crystal & space group & case & theory & remark & result & experiment \\
\hline
orthorhombic SnIrCuS$_{4}$ & Imma, orthorhombic & - & DFT-PBEsol & - & min. optical phonon freq. at Γ (imag. as negative) 74.55 cm⁻¹ & - \\
CdSO4·H2O & P21/c & - & DFT-r2SCAN & - & distance to the convex hull 0.0 meV atom⁻¹; cohesive energy 3.93 eV atom⁻¹; density 3.84 g/cc & density = 3.79 g/cm³ (293 K) \\
Fd-3m Bi2Ru2O7(100) on I4/mmm WSi2(001) & - & - & r2SCAN+rVV10 & - & minimum interfacial distance 1.64 Å & - \\
amorphous Al$_{42.86}$O$_{42.86}$N$_{14.29}$ & - & C$_{\mathrm{N}}$ center & DFT-HSE06 & this method failed its lab check in oxides; a learned potential made the glass & std. dev. of the +2/+1 charge transition level (above VBM, over sites) 0.47 eV; std. dev. of the +1/0 charge transition level (above VBM, over sites) 0.88 eV; std. dev. of the 0/-1 charge transition level (above VBM, over sites) 0.23 eV; std. dev. of the +2/0 charge transition level (above VBM, over sites) 0.55 eV; std. dev. of the +1/-1 charge transition level (above VBM, over sites) 0.49 eV & - \\
triclinic Zr$_{3}$FeBa$_{2}$F$_{20}$ & P1, triclinic & - & DFT-r2SCAN & - & cell volume per atom 16.2 Å³/atom & - \\
monoclinic Tl$_{2}$TeSe$_{4}$ & C2/m, monoclinic & - & r2SCAN+rVV10 & - & mean Bader atomic volume of thallium 29.7 Å3; mean Bader atomic volume of tellurium 30.7 Å3; mean Bader atomic volume of selenium 28.5 Å3 & - \\
rhombohedral MoTiCN & R3m, rhombohedral & - & DFT-r2SCAN & - & cell volume per atom 10.0 Å³/atom & - \\
rhombohedral SnGe$_{4}$Se$_{4}$Te & R3m, rhombohedral & -0.75% biaxial strain in the (0001) plane & DFT-PBEsol & - & min. optical phonon freq. at Γ (imag. as negative) 43.20 cm⁻¹ & - \\
rhombohedral Li$_{6}$KAsO$_{6}$ & R$\bar{3}$m, rhombohedral & - & PET-OMAD-S (machine-learned potential) & - & min. optical phonon freq. at Γ (imag. as negative) 108.0 cm⁻¹; orientation-averaged phonon thermal conductivity at 300 K 6.855 W m⁻¹ K⁻¹; κ$_{ph}$(300 K) perpendicular to the c axis 6.861 W m⁻¹ K⁻¹; κ$_{L}$ along the c axis at 300 K 6.844 W m⁻¹ K⁻¹; Tr(κ$_{L}$)/3 at 300 K with zero isotopic mass variance 6.948 W m⁻¹ K⁻¹ & - \\
CrCo3S4 & P-43m & -1% biaxial strain in the (001) plane & DFT-r2SCAN & - & density 4.580 g/cc; mean nearest-neighbour distance 2.162 Å; shortest Co nearest-neighbour distance 2.178 Å; d$_{max}$ from Co to its first coordination shell 2.178 Å; lattice strain Δd/d$_{0}$ of the (001) planes 0.622 % & - \\
triclinic C$_{18}$H$_{16}$BrNO$_{2}$ & P$\bar{1}$, triclinic & - & DFT-HSE06 & - & theoretical direct band gap 3.73 eV; theoretical E$_{g}$ (with SOC) 3.73 eV & - \\
orthorhombic CrY$_{2}$N$_{3}$ & Immm, orthorhombic & - & DFT-PBEsol & - & density 6.09 g/cc; decomposition energy ΔE$_{d}$ (compound minus competing phases) 95 meV atom⁻¹; electronic density of states at the Fermi level N(E$_{F}$) 0.50 per eV per atom & - \\